{"formula": "MgTaNi2 intermetallic", "sg": "P4/mmm", "xc": "DFT-r2SCAN", "volume of the unit cell (Z = 1) [Å³]": 59.21}
{"formula": "SrCoO2", "sg": "P4/mmm", "xc": "PET-OMat-S (machine-learned potential)", "volume of the unit cell [Å³]": 55.70, "number of formula units Z": 1}
{"formula": "PbSeS", "sg": "P4/mbm", "xc": "DFT-PBEsol", "volume of the unit cell [Å³]": 294.6, "number of atoms in the cell": 12, "volume per atom [Å³]": 24.55}
{"formula": "ordered InAs0.5Sb0.5", "sg": "P-4m2", "xc": "DFT-r2SCAN", "volume of the unit cell [Å³]": 127.3, "number of atoms in the cell": 4, "volume per atom [Å³]": 31.81}